Calculated properties

orthorhombic YBiO3 (yttrium bismuth oxide) (Pnma, no. 62), T = 600 K; r2SCAN; cubic-to-harmonic force ratio in percent at classical thermal displacements: 24; 4ph percentage of the scattering rate of heat-carrying modes: 13; coherence contribution to lattice thermal conductivity in percent: 20
η-Mn3N2 (I4/mmm, no. 139), T = 600 K; r2SCAN; cubic-to-harmonic force ratio in percent at classical thermal displacements: 24; 4ph percentage of the scattering rate of heat-carrying modes: 21; coherence contribution to lattice thermal conductivity in percent: 2
Ba3CaS4 (Cmmm), at 300 K; r2SCAN+rVV10; cubic-to-harmonic force ratio in percent at classical thermal displacements: 19; 4ph percentage of the scattering rate of heat-carrying modes: 8; coherence contribution to lattice thermal conductivity in percent: 3
NdBO3 (P-1), at 300 K; r2SCAN; cubic-to-harmonic force ratio in percent at classical thermal displacements: 13; 4ph percentage of the scattering rate of heat-carrying modes: 15; coherence contribution to lattice thermal conductivity in percent: 13